Formula; Symmetry; System; Theory; Result
Li₂BaAsP; I4mm, No. 107; -; revTPSS; calculated smallest direct gap 0.385 eV
Cc Cu2SiSe3(010) on R3m BaTiO3(11-20); -; -; r²SCAN+rVV10; "work of separation 1.34 J/m²; shortest distance across 1.66 Å; interface dipole 1.69 eV"
ErBi₂O₄I; P4/mmm, No. 123; 600 K; r2SCAN meta-GGA; "lattice thermal conductivity (a) 3.4 W/(m K); lattice thermal conductivity (b) 3.4 W/(m K); lattice thermal conductivity (c) 0.74 W/(m K)"
Zn3ScGaO6; R3m; -; Boltzmann equation in r²SCAN; "share of the lattice thermal conductivity that is tunnelling between modes at 300 K by the Boltzmann equation in r2SCAN 1.00 %; ratio of the best direction's lattice thermal conductivity to the worst's at 300 K by the Boltzmann equation in r2SCAN 2.20; lattice thermal conductivity in its worst direction at 300 K by the Boltzmann equation in r2SCAN 10.82 W/(m K); mean width of the phonons, as a share of their frequency, in r2SCAN at 300 K 1.4 %; mean lattice thermal conductivity at 300 K by the Boltzmann equation in r2SCAN 19.48 W/(m K)"
Sr₆PN₂I₃; C2/m, No. 12; -; r²SCAN+rVV10; formation energy -1.44 eV per atom
CsSc₃Ta₂W₂O₁₆; C2/c, No. 15; -; HSE06 hybrid DFT; calculated band gap 4.94 eV
YPSe₃S; P1̄, No. 2; -; r²SCAN+rVV10; "electron mass within layers 0.67 m_e; electron density of states mass 1.5 m_e; effective density of conduction states at 300 K 4.6e+19 per cm³; distance to the next conduction band 0.47 eV; hole mass 1.3 m_e; hole mass within layers 1.3 m_e"
AuBiAs; P3m1, No. 156; -; DFT-LDA; "density of states within about 0.2 eV of the Fermi level 0.481 states/eV per atom; mean Fermi velocity 8.804 10⁵ m/s"